Computed values

The (100) facet of NaAu₂ (Fd-3m) (top layer half a plane of Na, then 2 Au) was studied in r2SCAN, where its Δz of surface Na (positive away from the slab center) equals -0.11 Å.